DFT results

r²SCAN gives FeIr4Rh2Ru in P4/mmm a Fe 3d electron count per atom (filled states) of 6.5, a Fe 3d-band center vs. EF (occupied states) of -3.38 eV, a Ru 4d electron count per atom (filled states) of 7.2, a Ru 4d-band center vs. EF (occupied states) of -3.03 eV, a Rh 4d electron count per atom (filled states) of 8.2 and a Rh 4d-band center vs. EF (occupied states) of -3.32 eV.
r2SCAN+rVV10 predicts that CeNa2Se4Tl in P2/m has a Se 4p electron count per atom (filled states) of 4.7 and a Se 4p-band center vs. EF (occupied states) of -2.25 eV.
r²SCAN predicts that WPd4Au in Pmmm has a W 5d electron count per atom (filled states) of 4.7, a W 5d-band center vs. EF (occupied states) of -3.12 eV, a Pd 4d electron count per atom (filled states) of 9.3, a Pd 4d-band center vs. EF (occupied states) of -3.12 eV, an Au 5d electron count per atom (filled states) of 9.7 and an Au 5d-band center vs. EF (occupied states) of -4.25 eV.
r²SCAN predicts that BaNd2O5Pd in P4/mbm has an O 2p electron count per atom (filled states) of 5.0 and an occupied O 2p band centre relative to the VBM of -2.37 eV.
r²SCAN gives Ir4Lu5Si10 in P4/mbm a Si 3p electron count per atom (filled states) of 2.8 and a Si 3p-band center vs. EF (occupied states) of -3.82 eV.
r²SCAN predicts that Cr5Rh6Pd in Immm has a Cr 3d electron count per atom (filled states) of 4.9, a Cr 3d-band center vs. EF (occupied states) of -1.96 eV, a Rh 4d electron count per atom (filled states) of 8.3, a Rh 4d-band center vs. EF (occupied states) of -2.77 eV, a Pd 4d electron count per atom (filled states) of 9.2 and a Pd 4d-band center vs. EF (occupied states) of -3.57 eV.
r²SCAN gives F6LiMgRh in P42nm a Rh 4d electron count per atom (filled states) of 7.0, an occupied Rh 4d band centre relative to the VBM of -1.77 eV, a F 2p electron count per atom (filled states) of 5.7 and an occupied F 2p band centre relative to the VBM of -4.32 eV.
r²SCAN predicts that CaCu2Mg4 in P42/mnm has a Cu 3d electron count per atom (filled states) of 9.9 and a Cu 3d-band center vs. EF (occupied states) of -3.05 eV.
r²SCAN gives CaIr4In2Sn4 in I-42m a Sn 5s electron count per atom (filled states) of 1.4, a Sn 5s-band center vs. EF (occupied states) of -7.51 eV, a Sn 5p electron count per atom (filled states) of 2.6 and a Sn 5p-band center vs. EF (occupied states) of -3.20 eV.
r²SCAN gives Y5ZrIn6 in C2/m an In 5p electron count per atom (filled states) of 2.2 and an In 5p-band center vs. EF (occupied states) of -2.27 eV.
r2SCAN+U gives FeNpO6Tl in P-31c a Np 6d electron count per atom (filled states) of 1.6, an occupied Np 6d band centre relative to the VBM of -3.61 eV, a Np 5f electron count per atom (filled states) of 3.6, an occupied Np 5f band centre relative to the VBM of -1.53 eV, an O 2p electron count per atom (filled states) of 4.7 and an occupied O 2p band centre relative to the VBM of -2.40 eV.
r2SCAN+U gives Al3Ca8Fe5O20 in P1 a Fe 3d electron count per atom (filled states) of 5.7, an occupied Fe 3d band centre relative to the VBM of -5.58 eV, an Al 3p electron count per atom (filled states) of 0.7, an occupied Al 3p band centre relative to the VBM of -4.14 eV, an O 2p electron count per atom (filled states) of 5.3 and an occupied O 2p band centre relative to the VBM of -2.65 eV.
r²SCAN gives Ga4Rh2ScY in Amm2 a Ga 4s electron count per atom (filled states) of 1.1, a Ga 4s-band center vs. EF (occupied states) of -6.82 eV, a Ga 4p electron count per atom (filled states) of 2.2 and a Ga 4p-band center vs. EF (occupied states) of -3.03 eV.
r²SCAN predicts that B2CMn2Y2 in C2/m has an Y 4d electron count per atom (filled states) of 2.0, a Mn 3d electron count per atom (filled states) of 5.7, a Mn 3d-band center vs. EF (occupied states) of -2.62 eV, a B 2p electron count per atom (filled states) of 2.6, a B 2p-band center vs. EF (occupied states) of -2.58 eV and a C 2p electron count per atom (filled states) of 3.3.
r²SCAN predicts that B2O6RbTa in Pmn21 has a Rb 4p electron count per atom (filled states) of 6.0, an occupied Rb 4p band centre relative to the VBM of -8.75 eV, a Ta 5d electron count per atom (filled states) of 2.4, an occupied Ta 5d band centre relative to the VBM of -3.64 eV, a B 2p electron count per atom (filled states) of 1.0 and an occupied B 2p band centre relative to the VBM of -4.60 eV.
r²SCAN gives Mg3Ni2Cu in Cmmm a Ni 3d electron count per atom (filled states) of 9.1, a Ni 3d-band center vs. EF (occupied states) of -1.57 eV, a Cu 3d electron count per atom (filled states) of 9.9 and a Cu 3d-band center vs. EF (occupied states) of -3.30 eV.